HSE06 gives the XPS Bi 4f7/2 signal of bismuth metasilicate [No. 36] a binding energy from the valence band top of 155.36 eV.